First-principles data

compound & symmetry & functional & result \\
\hline
cubic BMgPd$_{6}$Sn & #216 & PBEsol, quasi-harmonic to first order & average linear thermal expansion coefficient at 300 K (PBEsol) 12.1 ×10⁻⁶ K⁻¹; mean linear CTE (300–1000 K, PBEsol) 12.8 ×10⁻⁶ K⁻¹; GGA-PBEsol mean Grüneisen coefficient at 300 K 2.29; α$_{V}$ B$_{T}$ (300 K, PBEsol) 5.97 MPa/K \\
tetragonal Al$_{4}$GaGeSb$_{4}$ & #82 & PBEsol, quasi-harmonic to first order & average linear thermal expansion coefficient at 300 K (PBEsol) 4.1 ×10⁻⁶ K⁻¹; mean linear CTE (300–1000 K, PBEsol) 4.8 ×10⁻⁶ K⁻¹; GGA-PBEsol mean Grüneisen coefficient at 300 K 0.47; α$_{V}$ B$_{T}$ (300 K, PBEsol) 0.65 MPa/K \\
hexagonal BaBiCs & #194 & PBEsol, quasi-harmonic to first order & average linear thermal expansion coefficient at 300 K (PBEsol) 26.5 ×10⁻⁶ K⁻¹; GGA-PBEsol mean Grüneisen coefficient at 300 K 1.67; α$_{V}$ B$_{T}$ (300 K, PBEsol) 1.63 MPa/K \\
tetragonal La$_{2}$SnTe$_{3}$ & #137 & PBEsol, quasi-harmonic to first order & average linear thermal expansion coefficient at 300 K (PBEsol) 13.6 ×10⁻⁶ K⁻¹; mean linear CTE (300–1000 K, PBEsol) 13.7 ×10⁻⁶ K⁻¹; GGA-PBEsol mean Grüneisen coefficient at 300 K 1.71; α$_{V}$ B$_{T}$ (300 K, PBEsol) 2.29 MPa/K \\
trigonal MoW$_{2}$ & #164 & PBEsol, quasi-harmonic to first order & average linear thermal expansion coefficient at 300 K (PBEsol) 4.6 ×10⁻⁶ K⁻¹; mean linear CTE (300–1000 K, PBEsol) 4.8 ×10⁻⁶ K⁻¹; GGA-PBEsol mean Grüneisen coefficient at 300 K 1.66 \\
tetragonal Hg$_{5}$Mg$_{3}$Zr & #107 & PBEsol, quasi-harmonic to first order & average linear thermal expansion coefficient at 300 K (PBEsol) 22.4 ×10⁻⁶ K⁻¹; GGA-PBEsol mean Grüneisen coefficient at 300 K 2.25; α$_{V}$ B$_{T}$ (300 K, PBEsol) 4.46 MPa/K \\
KRh2GeP & Pnma & PBEsol, quasi-harmonic to first order & average linear thermal expansion coefficient at 300 K (PBEsol) 18.7 ×10⁻⁶ K⁻¹; GGA-PBEsol mean Grüneisen coefficient at 300 K 0.97 \\
tetragonal InPrSn$_{2}$ & #123 & PBEsol, quasi-harmonic to first order & average linear thermal expansion coefficient at 300 K (PBEsol) 16.2 ×10⁻⁶ K⁻¹; mean linear CTE (300–1000 K, PBEsol) 16.6 ×10⁻⁶ K⁻¹; GGA-PBEsol mean Grüneisen coefficient at 300 K 1.92; α$_{V}$ B$_{T}$ (300 K, PBEsol) 3.04 MPa/K \\
cubic Ac$_{4}$PdTl$_{12}$ & #229 & PBEsol, quasi-harmonic to first order & average linear thermal expansion coefficient at 300 K (PBEsol) 20.1 ×10⁻⁶ K⁻¹; GGA-PBEsol mean Grüneisen coefficient at 300 K 2.19; α$_{V}$ B$_{T}$ (300 K, PBEsol) 3.20 MPa/K \\
tetragonal B$_{2}$Hf$_{2}$Mo & #127 & PBEsol, quasi-harmonic to first order & average linear thermal expansion coefficient at 300 K (PBEsol) 5.9 ×10⁻⁶ K⁻¹; mean linear CTE (300–1000 K, PBEsol) 6.9 ×10⁻⁶ K⁻¹; GGA-PBEsol mean Grüneisen coefficient at 300 K 1.46 \\
tetragonal B$_{2}$Ta$_{3}$ & #127 & PBEsol, quasi-harmonic to first order & average linear thermal expansion coefficient at 300 K (PBEsol) 5.0 ×10⁻⁶ K⁻¹; mean linear CTE (300–1000 K, PBEsol) 5.8 ×10⁻⁶ K⁻¹; GGA-PBEsol mean Grüneisen coefficient at 300 K 1.50 \\
orthorhombic AlReSc & #74 & PBEsol, quasi-harmonic to first order & average linear thermal expansion coefficient at 300 K (PBEsol) 8.2 ×10⁻⁶ K⁻¹; mean linear CTE (300–1000 K, PBEsol) 8.8 ×10⁻⁶ K⁻¹; GGA-PBEsol mean Grüneisen coefficient at 300 K 1.65; α$_{V}$ B$_{T}$ (300 K, PBEsol) 3.78 MPa/K \\
trigonal Al$_{6}$P$_{8}$YZn$_{2}$ & #156 & PBEsol, quasi-harmonic to first order & average linear thermal expansion coefficient at 300 K (PBEsol) 4.7 ×10⁻⁶ K⁻¹; mean linear CTE (300–1000 K, PBEsol) 5.7 ×10⁻⁶ K⁻¹; GGA-PBEsol mean Grüneisen coefficient at 300 K 0.68; α$_{V}$ B$_{T}$ (300 K, PBEsol) 1.21 MPa/K \\
tetragonal ordered Mg$_{0.4}$Hg$_{0.4}$Zn$_{0.2}$Pd & #123 & PBEsol, quasi-harmonic to first order & average linear thermal expansion coefficient at 300 K (PBEsol) 14.8 ×10⁻⁶ K⁻¹; mean linear CTE (300–1000 K, PBEsol) 15.4 ×10⁻⁶ K⁻¹; GGA-PBEsol mean Grüneisen coefficient at 300 K 2.24; α$_{V}$ B$_{T}$ (300 K, PBEsol) 5.64 MPa/K \\
rhombohedral MgO$_{3}$Pt & #148 & PBEsol, quasi-harmonic to first order & average linear thermal expansion coefficient at 300 K (PBEsol) 6.6 ×10⁻⁶ K⁻¹; mean linear CTE (300–1000 K, PBEsol) 8.3 ×10⁻⁶ K⁻¹; GGA-PBEsol mean Grüneisen coefficient at 300 K 1.13; PBEsol linear CTE along a at 300 K 6.1 ×10⁻⁶ K⁻¹; α$_{b}$ (300 K, PBEsol) 6.1 ×10⁻⁶ K⁻¹; α$_{c}$ (300 K, PBEsol) 7.5 ×10⁻⁶ K⁻¹ \\
tetragonal AlGa$_{4}$GeSb$_{4}$ & #82 & PBEsol, quasi-harmonic to first order & average linear thermal expansion coefficient at 300 K (PBEsol) 6.1 ×10⁻⁶ K⁻¹; mean linear CTE (300–1000 K, PBEsol) 6.7 ×10⁻⁶ K⁻¹; GGA-PBEsol mean Grüneisen coefficient at 300 K 0.67; α$_{V}$ B$_{T}$ (300 K, PBEsol) 0.96 MPa/K \\
trigonal Ga$_{3}$LiNi$_{2}$ & #164 & PBEsol, quasi-harmonic to first order & average linear thermal expansion coefficient at 300 K (PBEsol) 19.1 ×10⁻⁶ K⁻¹; GGA-PBEsol mean Grüneisen coefficient at 300 K 2.22; α$_{V}$ B$_{T}$ (300 K, PBEsol) 6.92 MPa/K \\
orthorhombic AgAlZn & #40 & PBEsol, quasi-harmonic to first order & average linear thermal expansion coefficient at 300 K (PBEsol) 21.1 ×10⁻⁶ K⁻¹; GGA-PBEsol mean Grüneisen coefficient at 300 K 2.38; α$_{V}$ B$_{T}$ (300 K, PBEsol) 6.05 MPa/K \\
cubic AgZn$_{7}$ & #225 & PBEsol, quasi-harmonic to first order & average linear thermal expansion coefficient at 300 K (PBEsol) 27.2 ×10⁻⁶ K⁻¹; GGA-PBEsol mean Grüneisen coefficient at 300 K 2.61 \\
Y2ZrTc & Pnma & PBEsol, quasi-harmonic to first order & average linear thermal expansion coefficient at 300 K (PBEsol) 7.2 ×10⁻⁶ K⁻¹; mean linear CTE (300–1000 K, PBEsol) 7.5 ×10⁻⁶ K⁻¹; GGA-PBEsol mean Grüneisen coefficient at 300 K 0.95; α$_{V}$ B$_{T}$ (300 K, PBEsol) 1.59 MPa/K \\
hexagonal PPtSr & #194 & PBEsol, quasi-harmonic to first order & average linear thermal expansion coefficient at 300 K (PBEsol) 10.3 ×10⁻⁶ K⁻¹; mean linear CTE (300–1000 K, PBEsol) 10.8 ×10⁻⁶ K⁻¹; GGA-PBEsol mean Grüneisen coefficient at 300 K 1.46 \\
hexagonal BGe$_{3}$Zr$_{5}$ & #193 & PBEsol, quasi-harmonic to first order & average linear thermal expansion coefficient at 300 K (PBEsol) 7.5 ×10⁻⁶ K⁻¹; mean linear CTE (300–1000 K, PBEsol) 8.0 ×10⁻⁶ K⁻¹; GGA-PBEsol mean Grüneisen coefficient at 300 K 1.43; α$_{V}$ B$_{T}$ (300 K, PBEsol) 3.11 MPa/K \\
rhombohedral C$_{7}$Ge$_{2}$Nb$_{6}$Zr$_{3}$ & #166 & PBEsol, quasi-harmonic to first order & average linear thermal expansion coefficient at 300 K (PBEsol) 6.4 ×10⁻⁶ K⁻¹; mean linear CTE (300–1000 K, PBEsol) 7.3 ×10⁻⁶ K⁻¹; GGA-PBEsol mean Grüneisen coefficient at 300 K 1.72; α$_{V}$ B$_{T}$ (300 K, PBEsol) 4.35 MPa/K; PBEsol linear CTE along a at 300 K 3.6 ×10⁻⁶ K⁻¹; α$_{b}$ (300 K, PBEsol) 3.6 ×10⁻⁶ K⁻¹ \\
tetragonal Au$_{2}$Si$_{2}$Y & #139 & PBEsol, quasi-harmonic to first order & average linear thermal expansion coefficient at 300 K (PBEsol) 13.2 ×10⁻⁶ K⁻¹; mean linear CTE (300–1000 K, PBEsol) 13.8 ×10⁻⁶ K⁻¹; GGA-PBEsol mean Grüneisen coefficient at 300 K 2.33 \\
HoAgCdZn & F-43m & PBEsol, quasi-harmonic to first order & average linear thermal expansion coefficient at 300 K (PBEsol) 17.2 ×10⁻⁶ K⁻¹; mean linear CTE (300–1000 K, PBEsol) 17.6 ×10⁻⁶ K⁻¹; GGA-PBEsol mean Grüneisen coefficient at 300 K 2.02; α$_{V}$ B$_{T}$ (300 K, PBEsol) 4.30 MPa/K \\
cubic ordered Ba$_{0.5}$Ca$_{0.5}$ & #221 & PBEsol, quasi-harmonic to first order & average linear thermal expansion coefficient at 300 K (PBEsol) 20.3 ×10⁻⁶ K⁻¹; GGA-PBEsol mean Grüneisen coefficient at 300 K 0.87; α$_{V}$ B$_{T}$ (300 K, PBEsol) 0.75 MPa/K \\